Calculated properties

In18Mo2O36S (P-3, trigonal) was studied in HSE06, where its total moment μ_tot equals 0.00 μB per formula unit.

Ge5As2Te8 (P-3m1, trigonal) was studied in r²SCAN+rVV10, where its total moment μ_tot equals 0.00 μB per formula unit.

TiAlSc16Fe3Cu15O38N (P3, trigonal) was studied in r²SCAN+U (remark: the magnetic order is undecided), where its total moment μ_tot equals 5.00 μB per formula unit.

Within PBE+U, MnHgCoF6 (P42nm) (remark: another spin order may be lower) is found to have a total moment μ_tot of 8.00 μB per formula unit.

CuFe2Ti3P6O24 (P1, triclinic) was studied in r²SCAN+U (remark: the magnetic order is undecided), where its total moment μ_tot equals 7.00 μB per formula unit.

Within r²SCAN, PuOCl (P4/nmm, tetragonal) is found to have a total moment μ_tot of 5.00 μB per formula unit.

Within r²SCAN, Bi6Mn6Li (P-62m, hexagonal) is found to have a total moment μ_tot of 24.09 μB per formula unit.

Within r²SCAN+rVV10, CuGdI (C2/m, monoclinic) is found to have a total moment μ_tot of 0.00 μB per formula unit.

Within r²SCAN+rVV10, Th3Bi2O8I2 (I4/mmm, tetragonal) is found to have a total moment μ_tot of 0.00 μB per formula unit.

Rh7Cr3 (C2/m, monoclinic) was studied in vdW-DF-cx (remark: not the ground state), where its total moment μ_tot equals 3.88 μB per formula unit.

Ni2Au4Ti2B (I4/mmm, tetragonal) was studied in rMS-RPBEl (remark: another spin order may be lower), where its total moment μ_tot equals 3.54 μB per formula unit.

Within PBE, Y2GeIBr (P3m1) is found to have a total moment μ_tot of 0.00 μB per formula unit.

Within LDA, TaV2TiO8 (Pm, monoclinic) (remark: another spin order may be lower) is found to have a total moment μ_tot of 3.0 μB per formula unit.

Within r²SCAN, GaCaBr3 (R-3c, rhombohedral) is found to have a total moment μ_tot of 0.00 μB per formula unit.

CuOsTi (P63/mmc, hexagonal) was studied in r²SCAN, where its total moment μ_tot equals 0.00 μB per formula unit.

BaTaNbO6 (P-6c2) was studied in r²SCAN, where its total moment μ_tot equals 0.00 μB per formula unit.